a fit to the RPA's screening (on r2SCAN's bands) predicts that Na4SrP2 in R-3m, #166 has an inverse range of the screening of 1.08 Å⁻¹. DFT (PBEsol) gives half-Heusler LiAlSi (at 2.5 GPa) a lowest optical phonon at the zone centre (negative if imaginary) of 364.2 cm⁻¹. r2SCAN meta-GGA predicts that GdScRu6C2 in Fm-3m, #225 has a formation energy of -0.23 eV per atom. r2SCAN meta-GGA predicts that Sr2AlVO6 in Fm-3m, #225 has a static dielectric constant of 40.5. r2SCAN+rVV10 predicts that Tl2SrTa2O7 in C2/m has a volume of 14.8 Å³ per atom. DFT (PBEsol) gives Pb2CdAuO6 in Cmmm, #65 (wavelength: 633, thickness: 200) a least plasma energy over polarisations of 1.45 eV, a ratio of the second-greatest to the greatest of the three principal plasma energies of 0.68, a width of the clear window above the lowest plasmon of 0.80 eV, a reflectance at 633 nm of 24 %, a plasmonic quality −ε1/ε2 at 633 nm of 0.00 and a lightness L* of 56. DFT (PBE) gives Sc2CoNiGa2 in Pmc21 a density of 6.11 g/cm³, an energy above competing phases of -3 meV/atom, a cohesive energy of 4.47 eV/atom and a states at Fermi level of 0.53 per eV per atom. r2SCAN+rVV10 gives scheelite calcium tungstate a calculated band gap of 4.57 eV. non-SCC DFTB+LJ (tight binding) predicts that a free-standing 2D crystal of BN (boron nitride) in P-6m2, #187 (1-layer) (remark: doubtful: it includes the strain energy of another functional's geometry) has a cleavage energy of 0.54 J/m². DFT (PBEsol) predicts that Pt2Tl in P6/mmm has a volume of 20.4 Å³ per atom. PBE+D3(BJ) predicts that a sheet of In2SeS in P-3m1 (1 layer) has a cleavage energy of 0.30 J/m². PBE+D3(BJ) predicts that a sheet of WSSe in P3m1 (4 layers) has a cleavage energy of 0.65 J/m². r2SCAN+rVV10 predicts that CrThRuO6 in P-31c, #163 has a volume of 12.4 Å³ per atom. HSE06@PBE predicts that SnSiO3 in R-3 has a calculated band gap of 2.41 eV. r2SCAN meta-GGA predicts that a neutral Si vacancy in PbGeCSi in R3m (28-atom cell, from the pure elements) (remark: doubtful: it includes the strain energy of another functional's geometry) has a formation energy of 1.31 eV. r2SCAN meta-GGA predicts that SnO2 (tin dioxide) in I4/m, #87 has an electronic permittivity by r2SCAN of 3.37. Measurements on SnO2 (rutile, P42/mnm) find an electronic permittivity of 3.92 (low temperature). PET-OMAD-S (machine-learned potential) gives WMoC in I-4m2 (remark: without LO-TO splitting) a highest zone-center phonon of 742 cm⁻¹. MACE-MPA-0 (machine-learned potential) predicts that IrNiCu2 in Pmm2, #25 (remark: without LO-TO splitting) has a highest zone-center phonon of 219 cm⁻¹. phonons alone in PBEsol, at 300 K predicts that IrCuBe2 in Fm-3m, #225 has a mean free path of electrons at 300 K of 14.7 nm. r2SCAN+rVV10 gives BaAu2SiSe4 in I222, #23 a volume of 27.0 Å³ per atom. r2SCAN meta-GGA gives GeSi3O8 in P3_221, #154 a formation energy of -2.70 eV per atom. r2SCAN meta-GGA gives MgCo2Ge2 in I4/mmm, #139 a formation energy of -0.09 eV per atom. r2SCAN+rVV10 predicts that AgBiCdSe3 in Imm2, #44 has a density of 7.71 g/cm³, an energy above competing phases of 38 meV/atom and a cohesive energy of 2.95 eV/atom. r2SCAN, averaged at 300 K predicts that wulfenite (lead molybdate) has a mean hole mass of 1.57 mₑ.